DFT results

monoclinic Th$_{2}$PuS$_{3}$ (No. 12)
functional: r2SCAN meta-GGA
free-carrier plasma frequency: 2.16 eV
rms Fermi velocity ⟨v_F²⟩^(1/2): 2.52 ×10⁵ m/s
product of electrical resistivity ρ and carrier mean free path λ: 29.0 ×10⁻¹⁶ Ω m²
minimum plasma frequency: 1.85 eV
plasma frequency along the direction where it is highest: 2.30 eV
resistivity–mean free path product along the best axis: 25.6 ×10⁻¹⁶ Ω m²

Ti3Nb2Ir (Cmmm)
functional: r2SCAN meta-GGA
free-carrier plasma frequency: 3.98 eV
rms Fermi velocity ⟨v_F²⟩^(1/2): 3.10 ×10⁵ m/s
product of electrical resistivity ρ and carrier mean free path λ: 10.6 ×10⁻¹⁶ Ω m²
minimum plasma frequency: 3.72 eV
plasma frequency along the direction where it is highest: 4.12 eV
resistivity–mean free path product along the best axis: 9.81 ×10⁻¹⁶ Ω m²

tetragonal Zr$_{2}$Ni$_{9}$Cu (No. 123)
functional: r2SCAN meta-GGA
free-carrier plasma frequency: 3.04 eV
rms Fermi velocity ⟨v_F²⟩^(1/2): 2.90 ×10⁵ m/s
product of electrical resistivity ρ and carrier mean free path λ: 17.4 ×10⁻¹⁶ Ω m²
minimum plasma frequency: 2.07 eV
plasma frequency along the direction where it is highest: 3.42 eV
resistivity–mean free path product along the best axis: 13.5 ×10⁻¹⁶ Ω m²

tetragonal FeCo$_{2}$Ni (No. 119)
functional: r2SCAN meta-GGA
free-carrier plasma frequency: 6.70 eV
rms Fermi velocity ⟨v_F²⟩^(1/2): 5.28 ×10⁵ m/s
product of electrical resistivity ρ and carrier mean free path λ: 7.36 ×10⁻¹⁶ Ω m²
minimum plasma frequency: 6.54 eV
plasma frequency along the direction where it is highest: 6.78 eV
resistivity–mean free path product along the best axis: 6.81 ×10⁻¹⁶ Ω m²